Simulation summary

Calculations on CdSiO<sub>3</sub> (space group No. 14) (uniaxially strained by -2% along [010]) with r²SCAN yield a lowest optical phonon at the zone centre (negative if imaginary) of 39.73 cm⁻¹.

Calculations on MgCd3SeTe3 (space group P3m1) (-2.4% biaxial strain in the (0001) plane) with HSE yield a strain normal to the (0001) plane of 1.945 %.

Calculations on Fe<sub>5</sub>Al<sub>6</sub> (space group No. 139) with r²SCAN yield a density of 5.40 g/cm³, an energy above competing phases of 53 meV/atom, a cohesive energy of 4.28 eV/atom and a states at Fermi level of 0.36 per eV per atom.

With r²SCAN, we obtain for ScZr<sub>12</sub>Al<sub>3</sub> (space group No. 123) an electrons per atom (filled shells, Sc 3d) of 1.7, a band centre from the Fermi level (filled shells, Sc 3d) of -1.21 eV, an electrons per atom (filled shells, Zr 4d) of 3.1, a band centre from the Fermi level (filled shells, Zr 4d) of -1.46 eV, an electrons per atom (filled shells, Al 3p) of 2.4 and a band centre from the Fermi level (filled shells, Al 3p) of -2.26 eV.